{"formula": "rhombohedral InBi₃Se₆", "sg": "R3m, #160", "xc": "derived from AMSET without the carriers' screening of phonons (r2SCAN's bands fitted to HSE06's, with spin-orbit coupling), and from the phonons' Boltzmann equation (r2SCAN+rVV10)", "peak figure of merit with holes at 900 K for the lattice scaled from 300 K": 0.42}